First-principles data

1. FrYCuS3 in Cmcm: HSE06 maximum absolute local magnetic moment on Cu (atomic-sphere integration) 0.47 Bohr magnetons, maximum absolute local magnetic moment on S (atomic-sphere integration) 0.15 Bohr magnetons
2. Na2Co(SeO4)2·2H2O in #2: r2SCAN+U E_f -1.27 eV/atom
3. Cr2O2BrF in #25: r2SCAN+U+rVV10 net magnetic moment μ 1.00 Bohr magnetons per atom
4. ZnTe in F-43m, Cl on Te's site next to a vacancy of Te: HSE06 total spin moment for q = +3 0 Bohr magnetons
5. La2PdCuGe2 in #187, at p = 1.5 GPa: r2SCAN wavenumber of the lowest-lying optical phonon at the Brillouin zone centre (negative if imaginary) 37.81 cm^-1
6. In12GaSn3 in #123: r2SCAN free-carrier plasma frequency 8.61 eV, root-mean-square Fermi velocity 13.1 ×10⁵ m/s, ρλ 9.14 ×10⁻¹⁶ Ω m², smallest intraband plasma frequency 7.84 eV, largest principal value of ω_p 8.97 eV, product of resistivity and electron mean free path along the most favourable axis 8.47 ×10⁻¹⁶ Ω m²
7. TiSiO4 (titanium orthosilicate) in #30: r2SCAN wavenumber of the lowest-lying optical phonon at the Brillouin zone centre (negative if imaginary) 177.8 cm^-1, κ_l,avg (300 K) 10.04 W/m-K, average lattice thermal conductivity of the isotopically pure crystal at 300 K 10.09 W/m-K
8. BeCdSn2As4 in #82: r2SCAN+rVV10 with HSE06 band edges p-type pinning energy E_pin(p) − E_VBM -0.08 eV, n-type Fermi-level limit below the conduction band edge -0.16 eV
9. Al2TiCl8 in P21/c: r2SCAN+U+rVV10 molecular-field ordering temperature 4.0 K, paramagnetic Curie–Weiss temperature -4.0 K
10. P-31c Ti6O(10-10) on Fddd TiSi2(111): r2SCAN+rVV10 W_sep 4.12 J m-2, smallest cross-interface atomic separation 2.45 Å, contact potential difference Φ(Ti6O) − Φ(TiSi2) -1.34 eV
11. Ba2CoAuN in #123: MGGAC N(E) within ~0.2 eV of E_F 0.449 states/eV per atom
12. PdPt3Ge4 in #6: r2SCAN mean imaginary part of the interband dielectric function from 800 to 2500 nm 29
13. amorphous SrTiO3, H on O's site, mean over sites: HSE06 (remark: this method missed its lab check; a learned potential made the glass) vertical CTL (0 → +1) vs. VBM 2.58 eV, vertical charge transition level below the CBM, charge 0 to +1 2.22 eV
14. TaSe3 (tantalum triselenide) in #11: r2SCAN+rVV10 Ta 5d PDOS at E_F (states/eV/Ta atom) 0.41, Se 4p PDOS at E_F (states/eV/Se atom) 0.15
15. TiMoAl6 in P4/mmm, neutral N interstitial, 32-atom cell: HSE06 N(E) within ~0.4 eV of E_F 0.169 states/eV per atom
16. TiPd4Cu3 in #229, double counting: fixed, bands: r2scan, kelvin: 600: r2SCAN+DMFT at 600 K with a fixed double counting magnetic-ion contribution to the states at the poorer edge of the DMFT gap (0 if there is no gap or a wide band sets it) 0.00 %